Simulation summary

* hexagonal Ga3PdSc3Si2 (P-62m, No. 189): r2SCAN plasma frequency 3.11 eV, rms Fermi velocity 3.93 ×10⁵ m/s, resistivity times mean free path 21.3 ×10⁻¹⁶ Ω m², lowest plasma frequency 2.64 eV, highest plasma frequency 3.31 eV, resistivity times mean free path along best axis 19.0 ×10⁻¹⁶ Ω m²
* tetragonal ordered LaGa0.5Al0.5 (P4/mmm, No. 123): r2SCAN plasma frequency 3.41 eV, rms Fermi velocity 5.96 ×10⁵ m/s, resistivity times mean free path 29.4 ×10⁻¹⁶ Ω m², lowest plasma frequency 3.24 eV, highest plasma frequency 3.49 eV, resistivity times mean free path along best axis 28.8 ×10⁻¹⁶ Ω m²
* monoclinic VTiS4 (C2/m, No. 12): r2SCAN+rVV10 plasma frequency 1.94 eV, rms Fermi velocity 3.01 ×10⁵ m/s, resistivity times mean free path 43.2 ×10⁻¹⁶ Ω m², lowest plasma frequency 0.65 eV, highest plasma frequency 2.59 eV, resistivity times mean free path along best axis 23.5 ×10⁻¹⁶ Ω m²
* NbVAu (P-1): r2SCAN plasma frequency 3.16 eV, rms Fermi velocity 2.79 ×10⁵ m/s, resistivity times mean free path 15.8 ×10⁻¹⁶ Ω m², lowest plasma frequency 2.70 eV, highest plasma frequency 3.44 eV, resistivity times mean free path along best axis 12.3 ×10⁻¹⁶ Ω m²
* orthorhombic ZnCuCa (Pmma, No. 51): r2SCAN plasma frequency 6.29 eV, rms Fermi velocity 7.94 ×10⁵ m/s, resistivity times mean free path 10.4 ×10⁻¹⁶ Ω m², lowest plasma frequency 5.71 eV, highest plasma frequency 6.92 eV, resistivity times mean free path along best axis 8.48 ×10⁻¹⁶ Ω m²
* tetragonal Ru2VSc (P4/mmm, No. 123): r2SCAN plasma frequency 3.70 eV, rms Fermi velocity 5.30 ×10⁵ m/s, resistivity times mean free path 20.7 ×10⁻¹⁶ Ω m², lowest plasma frequency 3.29 eV, highest plasma frequency 3.89 eV, resistivity times mean free path along best axis 19.5 ×10⁻¹⁶ Ω m²
* rhombohedral InPd6Ba2P (R-3m, No. 166): r2SCAN plasma frequency 0.76 eV, rms Fermi velocity 2.22 ×10⁵ m/s, resistivity times mean free path 237 ×10⁻¹⁶ Ω m², lowest plasma frequency 0.58 eV, highest plasma frequency 0.83 eV, resistivity times mean free path along best axis 199 ×10⁻¹⁶ Ω m²
* Ti2Cu2GeSiAs2 (P-4m2): r2SCAN plasma frequency 3.06 eV, rms Fermi velocity 4.92 ×10⁵ m/s, resistivity times mean free path 26.8 ×10⁻¹⁶ Ω m², lowest plasma frequency 1.97 eV, highest plasma frequency 3.48 eV, resistivity times mean free path along best axis 21.8 ×10⁻¹⁶ Ω m²
* cubic Ni20Nb3B6 (Fm-3m, No. 225): r2SCAN plasma frequency 2.44 eV, rms Fermi velocity 1.77 ×10⁵ m/s, resistivity times mean free path 16.0 ×10⁻¹⁶ Ω m²
* orthorhombic PtHf2N (Cmcm, No. 63): r2SCAN plasma frequency 4.15 eV, rms Fermi velocity 4.04 ×10⁵ m/s, resistivity times mean free path 12.5 ×10⁻¹⁶ Ω m², lowest plasma frequency 3.00 eV, highest plasma frequency 5.04 eV, resistivity times mean free path along best axis 9.66 ×10⁻¹⁶ Ω m²
* Y3RuAl3Si2 (P-62m): r2SCAN plasma frequency 2.07 eV, rms Fermi velocity 3.20 ×10⁵ m/s, resistivity times mean free path 39.1 ×10⁻¹⁶ Ω m², lowest plasma frequency 1.81 eV, highest plasma frequency 2.52 eV, resistivity times mean free path along best axis 29.0 ×10⁻¹⁶ Ω m²
* tetragonal Al2PtIr (P4/mmm, No. 123): r2SCAN plasma frequency 6.14 eV, rms Fermi velocity 8.53 ×10⁵ m/s, resistivity times mean free path 11.7 ×10⁻¹⁶ Ω m², lowest plasma frequency 3.91 eV, highest plasma frequency 7.00 eV, resistivity times mean free path along best axis 8.83 ×10⁻¹⁶ Ω m²